DFT results

crystal; symmetry; functional; lowest optical phonon at Γ (negative if imaginary) by r2SCAN [cm⁻¹]; highest phonon at Γ without the LO shift by r2SCAN [cm⁻¹]; lowest phonon among the waves that double the cell (negative if imaginary) by r2SCAN [cm⁻¹]; most imaginary phonon (negative, or 0 if there is none) by r2SCAN [cm⁻¹]; top of the phonon spectrum by r2SCAN [cm⁻¹]; mean phonon frequency by r2SCAN [cm⁻¹]
SrGeO3; Pm-3m; r²SCAN, harmonic; 181; 615; 41; 0; 814; 332